PET-OMAD-S (machine-learned potential) run on tetragonal In3CuP2Se2 in P-4m2, tetragonal finished: lowest optical phonon at the zone centre (negative if imaginary) = 48.69 cm⁻¹, mean linear thermal expansion coefficient at 300 K = 6.132 10⁻⁶/K, mean Grüneisen parameter at 300 K = 0.731, heat capacity at constant pressure at 300 K = 186.80 J/(mol K), entropy at 298.15 K = 288.80 J/(mol K)
r2SCAN run on trigonal In13Ba7 in P-3m1, trigonal finished: energy above hull = 57 meV/atom, cohesive energy = 2.86 eV/atom, states at Fermi level = 0.48 per eV per atom, unenhanced Sommerfeld coefficient = 22.8 mJ/(mol K²), density = 6.30 g/cm³
r2SCAN run on orthorhombic RuB in Immm, orthorhombic finished: isochoric heat capacity (50 K) = 3.2 J/(mol K), isochoric heat capacity (100 K) = 13.2 J/(mol K), isochoric heat capacity (200 K) = 28.4 J/(mol K), isochoric heat capacity (298 K) = 36.8 J/(mol K), isochoric heat capacity (600 K) = 45.8 J/(mol K), isochoric heat capacity (1000 K) = 48.4 J/(mol K)
r2SCAN run on monoclinic Au6Pd3Ti2 in C2/m, monoclinic finished: energy above hull = 0.0 meV/atom, cohesive energy = 4.23 eV/atom, states at Fermi level = 0.44 per eV per atom, unenhanced Sommerfeld coefficient = 11.3 mJ/(mol K²), density = 14.85 g/cm³, formation energy with spin-orbit coupling = -0.415 eV/atom
r2SCAN run on monoclinic Au4Y3La2 in P2_1/c, monoclinic finished: energy above hull = 24 meV/atom, cohesive energy = 4.59 eV/atom, states at Fermi level = 1.01 per eV per atom, unenhanced Sommerfeld coefficient = 21.42 mJ/(mol K²), density = 9.23 g/cm³, formation energy with spin-orbit coupling = -0.863 eV/atom
PBEsol+DMFT run on 1T-TiTe2, -1% [11-20] uniaxial strain finished: electronic heat capacity coefficient γ = 3.834 mJ/(mol K²)
r2SCAN run on orthorhombic ZnIrTi in Cmcm, orthorhombic finished: energy above hull = 14 meV/atom, cohesive energy = 5.12 eV/atom, states at Fermi level = 0.38 per eV per atom, unenhanced Sommerfeld coefficient = 2.67 mJ/(mol K²), density = 11.21 g/cm³, formation energy with spin-orbit coupling = -0.687 eV/atom
r2SCAN run on monoclinic AgRh2La4 in Cc, monoclinic finished: energy above hull = 27 meV/atom, cohesive energy = 4.77 eV/atom, states at Fermi level = 0.83 per eV per atom, unenhanced Sommerfeld coefficient = 13.72 mJ/(mol K²), density = 7.52 g/cm³
PBEsol+DMFT run on orthorhombic RhGeO4 in Cmmm, orthorhombic, +1% [010] uniaxial strain finished: electronic heat capacity coefficient γ = 14.112 mJ/(mol K²)
r²SCAN+U+rVV10 run on triclinic NH4FeBr3 in P1, triclinic finished: isochoric heat capacity (50 K) = 63.0 J/(mol K), isochoric heat capacity (100 K) = 110.7 J/(mol K), isochoric heat capacity (200 K) = 137.7 J/(mol K), isochoric heat capacity (298 K) = 144.9 J/(mol K), isochoric heat capacity (600 K) = 163.8 J/(mol K), isochoric heat capacity (1000 K) = 183.6 J/(mol K)
r2SCAN run on amorphous Co51Cr34B15 alloy (remark: a learned potential made the glass) finished: vibrational entropy at 300 K = 3.09 k_B per atom, zero-point energy = 46.3 meV/atom
r²SCAN+rVV10 run on CaHfBi2 in R-3m finished: energy above hull = 0.0 meV/atom, cohesive energy = 4.13 eV/atom, states at Fermi level = 0.19 per eV per atom, unenhanced Sommerfeld coefficient = 1.76 mJ/(mol K²), density = 9.02 g/cm³, formation energy with spin-orbit coupling = -0.626 eV/atom
r2SCAN run on CuPdSe4 in P2/c finished: energy above hull = 50 meV/atom, cohesive energy = 3.20 eV/atom, states at Fermi level = 0.66 per eV per atom, unenhanced Sommerfeld coefficient = 9.30 mJ/(mol K²), density = 6.55 g/cm³
r2SCAN run on amorphous Mo49Si29Al22 alloy (remark: a learned potential made the glass) finished: vibrational entropy at 300 K = 3.13 k_B per atom, zero-point energy = 45.1 meV/atom
r2SCAN run on Pt7InGe2 in I4/mmm finished: energy above hull = 4 meV/atom, cohesive energy = 5.43 eV/atom, states at Fermi level = 0.34 per eV per atom, unenhanced Sommerfeld coefficient = 8.1 mJ/(mol K²), density = 16.47 g/cm³, formation energy with spin-orbit coupling = -0.395 eV/atom
PET-OMAD-S (machine-learned potential) run on HfNbC2 in P4/mmm finished: lowest optical phonon at the zone centre (negative if imaginary) = 178.2 cm⁻¹, mean linear thermal expansion coefficient at 300 K = 6.464 10⁻⁶/K, thermal expansion coefficient across the c axis at 300 K = 6.782 10⁻⁶/K, thermal expansion coefficient along the c axis at 300 K = 5.828 10⁻⁶/K, mean Grüneisen parameter at 300 K = 1.828, heat capacity at constant pressure at 300 K = 75.84 J/(mol K)
r2SCAN run on raspite-type WPbO4 finished: vibrational entropy (50 K) = 23.4 J/(mol K), vibrational entropy (100 K) = 56.4 J/(mol K), vibrational entropy (200 K) = 111.0 J/(mol K), vibrational entropy (298 K) = 153.6 J/(mol K), vibrational entropy (600 K) = 243.6 J/(mol K), vibrational entropy (1000 K) = 316.2 J/(mol K); vs lab value: WPbO4 (tetragonal, I41/a): standard entropy = 167.8 J/(mol K) (298 K)
r2SCAN run on tetragonal Ag3Cu2 in P4/nmm, tetragonal finished: energy above hull = 39 meV/atom, cohesive energy = 3.24 eV/atom, states at Fermi level = 0.29 per eV per atom, unenhanced Sommerfeld coefficient = 3.35 mJ/(mol K²), density = 10 g/cm³
PBEsol+DMFT run on tetragonal AuV2 in I4/mmm, tetragonal finished: electronic heat capacity coefficient γ = 6.264 mJ/(mol K²)
r2SCAN run on tetragonal Au8Pt in I4/mmm, tetragonal finished: energy above hull = 18 meV/atom, cohesive energy = 3.66 eV/atom, states at Fermi level = 0.26 per eV per atom, unenhanced Sommerfeld coefficient = 5.58 mJ/(mol K²), density = 18.8 g/cm³, formation energy with spin-orbit coupling = 0.020 eV/atom
PBEsol+DMFT run on CaCuCl6 in R-3 finished: electronic heat capacity coefficient γ = 20.496 mJ/(mol K²)
r2SCAN run on tetragonal MnCrAs in P4/nmm, tetragonal finished: vibrational entropy (50 K) = 9.3 J/(mol K), vibrational entropy (100 K) = 33.9 J/(mol K), vibrational entropy (200 K) = 74.7 J/(mol K), vibrational entropy (298 K) = 102.3 J/(mol K), vibrational entropy (600 K) = 153.0 J/(mol K), vibrational entropy (1000 K) = 191.1 J/(mol K)
r2SCAN run on trigonal Ti2ScAg2S6 in P-31m, trigonal finished: energy above hull = 47 meV/atom, cohesive energy = 4.65 eV/atom, states at Fermi level = 0.45 per eV per atom, unenhanced Sommerfeld coefficient = 11.8 mJ/(mol K²), density = 4.26 g/cm³
PBEsol run on cubic SnIrHf in F-43m, cubic finished: lowest optical phonon at the zone centre (negative if imaginary) = 141.9 cm⁻¹, mean linear thermal expansion coefficient at 300 K = 6.950 10⁻⁶/K, mean Grüneisen parameter at 300 K = 1.681, heat capacity at constant pressure at 300 K = 75.63 J/(mol K), entropy at 298.15 K = 120.78 J/(mol K)
r²SCAN+rVV10 run on Rb2Mn2US6 in C2/m finished: energy above hull = 30 meV/atom, cohesive energy = 4.36 eV/atom, states at Fermi level = 0.15 per eV per atom, unenhanced Sommerfeld coefficient = 4.0 mJ/(mol K²), density = 4.20 g/cm³, formation energy with spin-orbit coupling = -1.368 eV/atom
r2SCAN run on hexagonal Fe2Gd2I in P6_3/mmc, hexagonal finished: energy above hull = 13 meV/atom, cohesive energy = 4.17 eV/atom, states at Fermi level = 0.68 per eV per atom, unenhanced Sommerfeld coefficient = 8.00 mJ/(mol K²), density = 7.42 g/cm³, formation energy with spin-orbit coupling = -0.445 eV/atom
r²SCAN, harmonic, at constant volume run on hexagonal MoTiN2 in P6_3/mmc, hexagonal finished: harmonic heat capacity at 298 K by r2SCAN = 80.0 J/(mol K)
PBEsol+DMFT run on tetragonal Ag3CoSc4 in P4/mmm, tetragonal, +1.2% [001] uniaxial strain finished: electronic heat capacity coefficient γ = 18.432 mJ/(mol K²)
r2SCAN run on orthorhombic LiO3 in Imm2, orthorhombic finished: vibrational entropy (100 K) = 20.0 J/(mol K), vibrational entropy (200 K) = 54.0 J/(mol K), vibrational entropy (298 K) = 81.2 J/(mol K), vibrational entropy (600 K) = 138.8 J/(mol K), vibrational entropy (1000 K) = 186.4 J/(mol K)
r2SCAN run on HfTa2Ga in Cmcm finished: energy above hull = 75 meV/atom, cohesive energy = 6.54 eV/atom, states at Fermi level = 0.83 per eV per atom, unenhanced Sommerfeld coefficient = 7.84 mJ/(mol K²), density = 13.67 g/cm³, formation energy with spin-orbit coupling = -0.266 eV/atom
PBEsol+DMFT run on Ti2VC in P63/mmc finished: electronic heat capacity coefficient γ = 17.200 mJ/(mol K²)
r²SCAN+rVV10 run on CuSbAs2 in I-42d finished: vibrational entropy (50 K) = 20.8 J/(mol K), vibrational entropy (100 K) = 56.0 J/(mol K), vibrational entropy (200 K) = 111.2 J/(mol K), vibrational entropy (298 K) = 148.0 J/(mol K), vibrational entropy (600 K) = 216.0 J/(mol K), vibrational entropy (1000 K) = 266.4 J/(mol K)